First-principles data

Q: What does DFT-r2SCAN give for AuIn (space group Pnma, #62)?
A: The R at λ = 450 nm is 80 %, the R at λ = 550 nm is 79 %, the R at λ = 633 nm is 80 % and the R at λ = 650 nm is 80 %.

Q: What does DFT-r2SCAN give for Ti₃TaRh (space group C2/m, #12)?
A: The R at λ = 450 nm is 52 %, the R at λ = 550 nm is 58 %, the R at λ = 633 nm is 61 % and the R at λ = 650 nm is 61 %.

Q: What does DFT-r2SCAN give for Sr₂PdGa₄Ge₃ (space group P-4m2, #115)?
A: The R at λ = 450 nm is 56 %, the R at λ = 550 nm is 59 %, the R at λ = 633 nm is 59 % and the R at λ = 650 nm is 58 %.

Q: What does r²SCAN+U give for Cu₃MgCo₄O₁₂ (space group Im-3, #204)?
A: The R at λ = 450 nm is 33 %, the R at λ = 550 nm is 37 %, the R at λ = 633 nm is 32 % and the R at λ = 650 nm is 32 %.

Task: estimate the DFT-r2SCAN result for Ta₂Pd₉Ga (space group P4/mmm, #123).
Answer: R at λ = 450 nm 60 %, R at λ = 550 nm 63 %, R at λ = 633 nm 61 % and R at λ = 650 nm 61 %

Q: What does DFT-r2SCAN give for Sr₂Ca₂Pd₁₅ (space group R-3m, #166)?
A: The R at λ = 450 nm is 53 %, the R at λ = 550 nm is 57 %, the R at λ = 633 nm is 59 % and the R at λ = 650 nm is 59 %.

Q: What does DFT-r2SCAN give for LaRh₃Sn₂ (space group P6mm, #183)?
A: The R at λ = 450 nm is 42 %, the R at λ = 550 nm is 48 %, the R at λ = 633 nm is 57 % and the R at λ = 650 nm is 58 %.

Q: What does DFT-r2SCAN give for TmCo₂B₂C (space group I4/mmm, #139)?
A: The R at λ = 450 nm is 53 %, the R at λ = 550 nm is 59 %, the R at λ = 633 nm is 57 % and the R at λ = 650 nm is 56 %.

Q: What does DFT-r2SCAN give for Y₃Rh₄As₄ (space group Immm, #71)?
A: The R at λ = 450 nm is 46 %, the R at λ = 550 nm is 47 %, the R at λ = 633 nm is 46 % and the R at λ = 650 nm is 46 %.

Q: What does DFT-r2SCAN give for La₂CoInSn (space group P4/mmm, #123)?
A: The R at λ = 450 nm is 52 %, the R at λ = 550 nm is 52 %, the R at λ = 633 nm is 49 % and the R at λ = 650 nm is 49 %.

Task: estimate the DFT-r2SCAN result for InNbS₂ (space group P-6m2, #187).
Answer: R at λ = 450 nm 41 %, R at λ = 550 nm 36 %, R at λ = 633 nm 38 % and R at λ = 650 nm 34 %

Q: What does DFT-r2SCAN give for Ba₂Pd₆GaBi (space group C2/m, #12)?
A: The R at λ = 450 nm is 54 %, the R at λ = 550 nm is 53 %, the R at λ = 633 nm is 51 % and the R at λ = 650 nm is 50 %.

Task: estimate the DFT-r2SCAN result for ScHf₃Ru₄ (space group Pmmm, #47).
Answer: R at λ = 450 nm 44 %, R at λ = 550 nm 49 %, R at λ = 633 nm 54 % and R at λ = 650 nm 54 %

Q: What does DFT-r2SCAN give for Y₆SbP₂Se₃ (space group C2/m, #12)?
A: The R at λ = 450 nm is 27 %, the R at λ = 550 nm is 21 %, the R at λ = 633 nm is 16 % and the R at λ = 650 nm is 15 %.

Task: estimate the DFT-r2SCAN result for Ca₂CuGa₃ (space group Pmm2, #25).
Answer: R at λ = 450 nm 42 %, R at λ = 550 nm 63 %, R at λ = 633 nm 71 % and R at λ = 650 nm 70 %

Task: estimate the DFT-r2SCAN result for MgCu₄P₃ (space group P4/mmm, #123).
Answer: R at λ = 450 nm 41 %, R at λ = 550 nm 38 %, R at λ = 633 nm 35 % and R at λ = 650 nm 36 %

Task: estimate the DFT-r2SCAN result for CaGaAl (space group P-6m2, #187).
Answer: R at λ = 450 nm 41 %, R at λ = 550 nm 63 %, R at λ = 633 nm 68 % and R at λ = 650 nm 67 %

Task: estimate the DFT-r2SCAN result for Mg6PtAu2 (space group Immm).
Answer: R at λ = 450 nm 79 %, R at λ = 550 nm 75 %, R at λ = 633 nm 80 % and R at λ = 650 nm 80 %

Q: What does DFT-r2SCAN give for La₂Ir₃ZnP₄ (space group P-4m2, #115)?
A: The R at λ = 450 nm is 38 %, the R at λ = 550 nm is 40 %, the R at λ = 633 nm is 39 % and the R at λ = 650 nm is 40 %.

Task: estimate the DFT-r2SCAN result for YFe₂Ge₂ (space group I4/mmm, #139).
Answer: R at λ = 450 nm 41 %, R at λ = 550 nm 45 %, R at λ = 633 nm 51 % and R at λ = 650 nm 52 %

Q: What does DFT-r2SCAN give for ScFePt2 (space group P4/mmm)?
A: The R at λ = 450 nm is 54 %, the R at λ = 550 nm is 54 %, the R at λ = 633 nm is 51 % and the R at λ = 650 nm is 51 %.

Q: What does DFT-r2SCAN give for MgSn₃ (space group I4/mmm, #139)?
A: The R at λ = 450 nm is 85 %, the R at λ = 550 nm is 85 %, the R at λ = 633 nm is 84 % and the R at λ = 650 nm is 84 %.

Q: What does DFT-r2SCAN give for Cu₉Ga₂Ge (space group P4/mmm, #123)?
A: The R at λ = 450 nm is 55 %, the R at λ = 550 nm is 75 %, the R at λ = 633 nm is 80 % and the R at λ = 650 nm is 80 %.

Q: What does DFT-r2SCAN give for ScHf₃N₂ (space group P-3m1, #164)?
A: The R at λ = 450 nm is 37 %, the R at λ = 550 nm is 42 %, the R at λ = 633 nm is 42 % and the R at λ = 650 nm is 40 %.

Q: What does DFT-r2SCAN give for filled skutterudite TbFe₄P₁₂?
A: The R at λ = 450 nm is 45 %, the R at λ = 550 nm is 47 %, the R at λ = 633 nm is 48 % and the R at λ = 650 nm is 48 %.

Task: estimate the DFT-r2SCAN result for YAu₈Zn₂ (space group C2/m, #12).
Answer: R at λ = 450 nm 63 %, R at λ = 550 nm 71 %, R at λ = 633 nm 72 % and R at λ = 650 nm 72 %

Q: What does DFT-r2SCAN give for Pt₈Zn₂Si (space group C2/m, #12)?
A: The R at λ = 450 nm is 57 %, the R at λ = 550 nm is 61 %, the R at λ = 633 nm is 62 % and the R at λ = 650 nm is 62 %.

Task: estimate the DFT-r2SCAN result for Rh₂AuGa (space group P4/mmm, #123).
Answer: R at λ = 450 nm 58 %, R at λ = 550 nm 58 %, R at λ = 633 nm 55 % and R at λ = 650 nm 55 %

Q: What does DFT-r2SCAN give for Sr₂CuAu₄Al₃ (space group P-4m2, #115)?
A: The R at λ = 450 nm is 62 %, the R at λ = 550 nm is 71 %, the R at λ = 633 nm is 73 % and the R at λ = 650 nm is 73 %.

Q: What does DFT-r2SCAN give for Sc3IrGa3Si2 (space group P-62m)?
A: The R at λ = 450 nm is 53 %, the R at λ = 550 nm is 49 %, the R at λ = 633 nm is 49 % and the R at λ = 650 nm is 49 %.

Task: estimate the DFT-r2SCAN result for Ti₂Ta₂VB₆ (space group Cmmm, #65).
Answer: R at λ = 450 nm 46 %, R at λ = 550 nm 48 %, R at λ = 633 nm 52 % and R at λ = 650 nm 52 %

Q: What does DFT-r2SCAN give for L12 NiPd₃?
A: The R at λ = 450 nm is 63 %, the R at λ = 550 nm is 71 %, the R at λ = 633 nm is 75 % and the R at λ = 650 nm is 75 %.